Simulation summary

With DFT (r2SCAN), we obtain for HfZrNi4Ga2 [P-6m2] an electric field gradient V_zz at Hf of -14.5 ×10²¹ V/m², a quadrupole asymmetry parameter for hafnium of 0.00, an abs(C_Q) for Hf of 1178 MHz, a highest Hf NQR frequency of 252 MHz, an electric field gradient V_zz at Zr of -5.55 ×10²¹ V/m² and a quadrupole asymmetry parameter for zirconium of 0.00.

With DFT (r2SCAN), we obtain for La2Pd2AsP [P-6m2] an electric field gradient V_zz at La of -0.85 ×10²¹ V/m², a quadrupole asymmetry parameter for lanthanum of 0.00, an abs(C_Q) for La of 4.25 MHz, a highest La NQR frequency of 0.910 MHz, an electric field gradient V_zz at As of -7.18 ×10²¹ V/m² and a quadrupole asymmetry parameter for arsenic of 0.00.

Calculations on Cs3RuCl7 [P4/mbm] with r2SCAN+rVV10 yield an electric field gradient V_zz at Ru of 22.3 ×10²¹ V/m², a quadrupole asymmetry parameter for ruthenium of 0.05, an abs(C_Q) for Ru of 248 MHz and a highest Ru NQR frequency of 74.4 MHz.

Calculations on YHf2Pt2 [I4/mmm] with DFT (r2SCAN) yield an electric field gradient V_zz at Y of 2.90 ×10²¹ V/m², a quadrupole asymmetry parameter for yttrium of 0.00 and a quadrupole asymmetry parameter for hafnium of 0.00.

Calculations on Cu6NbVTe8 [P-42m] with r2SCAN+rVV10 yield an electric field gradient V_zz at Nb of 0.081 ×10²¹ V/m², a quadrupole asymmetry parameter for niobium of 0.00, an abs(C_Q) for Nb of 0.624 MHz, a highest Nb NQR frequency of 0.104 MHz, an electric field gradient V_zz at V of -0.06 ×10²¹ V/m² and a quadrupole asymmetry parameter for vanadium of 0.00.

With r2SCAN+U, we obtain for KNiPaO4 [Imma] an electric field gradient V_zz at K of -3.91 ×10²¹ V/m², a quadrupole asymmetry parameter for potassium of 0.98, an abs(C_Q) for K of 5.70 MHz, a highest K NQR frequency of 3.27 MHz, an electric field gradient V_zz at Ni of -5.75 ×10²¹ V/m² and a quadrupole asymmetry parameter for nickel of 0.18.

With r2SCAN+rVV10, we obtain for K2TiI4Cl2 [C2/m] an electric field gradient V_zz at K of -0.57 ×10²¹ V/m², a quadrupole asymmetry parameter for potassium of 0.46, an abs(C_Q) for K of 0.837 MHz, a highest K NQR frequency of 0.433 MHz, an electric field gradient V_zz at Ti of -5.20 ×10²¹ V/m² and a quadrupole asymmetry parameter for titanium of 0.02.

Calculations on La3MgAl8 [R3m] with DFT (r2SCAN) yield an electric field gradient V_zz at Mg of -0.14 ×10²¹ V/m², a quadrupole asymmetry parameter for magnesium of 0.00, an abs(C_Q) for Mg of 0.654 MHz and a highest Mg NQR frequency of 0.196 MHz.

With r2SCAN+rVV10, we obtain for In3Te [R-3m] an electric field gradient V_zz at Te of 9.50 ×10²¹ V/m² and a quadrupole asymmetry parameter for tellurium of 0.00.

With DFT (r2SCAN), we obtain for Sr2In3Sn [Cm] an electric field gradient V_zz at Sn of 8.02 ×10²¹ V/m² and a quadrupole asymmetry parameter for tin of 0.69.

With r2SCAN+U, we obtain for CrV2O6 [Pc] an electric field gradient V_zz at Cr of -1.27 ×10²¹ V/m², a quadrupole asymmetry parameter for chromium of 0.54, an abs(C_Q) for Cr of 4.61 MHz and a highest Cr NQR frequency of 2.42 MHz.

Calculations on K2Na3GaBr6 [C2/m] with r2SCAN+rVV10 yield an electric field gradient V_zz at K of -0.72 ×10²¹ V/m², a quadrupole asymmetry parameter for potassium of 0.18, an abs(C_Q) for K of 1.05 MHz, a highest K NQR frequency of 0.527 MHz, an electric field gradient V_zz at Ga of -0.48 ×10²¹ V/m² and a quadrupole asymmetry parameter for gallium of 0.06.